First-principles data

r2SCAN predicts that thorium thallium hydride (Th2TlH4) (I4/mcm) has an optical reflectivity R at 450 nm of 48 %, an optical reflectivity R at 550 nm of 55 %, an optical reflectivity R at 633 nm of 56 % and an optical reflectivity R at 650 nm of 56 %.
r2SCAN predicts that the Ca-Nb-Ga compound CaNb2Ga4 (I4/mmm) has an optical reflectivity R at 450 nm of 43 %, an optical reflectivity R at 550 nm of 47 %, an optical reflectivity R at 633 nm of 45 % and an optical reflectivity R at 650 nm of 44 %.
r2SCAN+rVV10 predicts that the Ba-Pd-Bi compound BaPd2Bi2 (P4/nmm) has an optical reflectivity R at 450 nm of 36 %, an optical reflectivity R at 550 nm of 34 %, an optical reflectivity R at 633 nm of 56 % and an optical reflectivity R at 650 nm of 58 %.
r2SCAN gives the Ba-Pd-In compound Ba4Pd3In (Pmm2) an optical reflectivity R at 450 nm of 41 %, an optical reflectivity R at 550 nm of 41 %, an optical reflectivity R at 633 nm of 46 % and an optical reflectivity R at 650 nm of 46 %.
r2SCAN predicts that the Ba-Pt-Zn compound Ba2Pt3Zn (Pmm2) has an optical reflectivity R at 450 nm of 45 %, an optical reflectivity R at 550 nm of 43 %, an optical reflectivity R at 633 nm of 43 % and an optical reflectivity R at 650 nm of 42 %.
r2SCAN gives the Y-Ir-Ga compound YIrGa3 (Pm-3m) an optical reflectivity R at 450 nm of 51 %, an optical reflectivity R at 550 nm of 48 %, an optical reflectivity R at 633 nm of 49 % and an optical reflectivity R at 650 nm of 49 %.
r2SCAN predicts that erbium nickel silicide (ErNiSi2) (Cmcm) has an optical reflectivity R at 450 nm of 46 %, an optical reflectivity R at 550 nm of 50 %, an optical reflectivity R at 633 nm of 47 % and an optical reflectivity R at 650 nm of 46 %.
r2SCAN gives calcium platinum silicide (Ca3PtSi3) (C2/m) an optical reflectivity R at 450 nm of 43 %, an optical reflectivity R at 550 nm of 39 %, an optical reflectivity R at 633 nm of 38 % and an optical reflectivity R at 650 nm of 36 %.
r2SCAN gives the V-Rh-Ir-Ga compound VRhIrGa (I-4m2) an optical reflectivity R at 450 nm of 62 %, an optical reflectivity R at 550 nm of 58 %, an optical reflectivity R at 633 nm of 55 % and an optical reflectivity R at 650 nm of 55 %.
r2SCAN gives Zr2TaAl (Pmmm) an optical reflectivity R at 450 nm of 57 %, an optical reflectivity R at 550 nm of 56 %, an optical reflectivity R at 633 nm of 56 % and an optical reflectivity R at 650 nm of 56 %.
r2SCAN predicts that the Y-Pt-Cu-Sn compound YPtCuSn2 (I-4m2) has an optical reflectivity R at 450 nm of 46 %, an optical reflectivity R at 550 nm of 45 %, an optical reflectivity R at 633 nm of 50 % and an optical reflectivity R at 650 nm of 51 %.
r2SCAN gives the Nb-V-Fe compound NbV4Fe5 (P4/mmm) an optical reflectivity R at 450 nm of 52 %, an optical reflectivity R at 550 nm of 48 %, an optical reflectivity R at 633 nm of 52 % and an optical reflectivity R at 650 nm of 53 %.